BaLaCuTe3 in P21/m by r2SCAN+rVV10 => copper 3d band centre (filled states only, valence band top at zero) -1.96 eV, number of electrons in occupied 5s states per Te atom 1.7, tellurium 5s band centre (filled states only, valence band top at zero) -10.67 eV, number of electrons in occupied 5p states per Te atom 4.9, tellurium 5p band centre (filled states only, valence band top at zero) -2.32 eV
SrNiSnGe2 in I4mm, neutral Sr vacancy, 25-atom cell by DFT (r2SCAN) => mean outward NN displacement Δr around the defect -0.051 angstrom, largest atomic shift in the host crystal 0.204 angstrom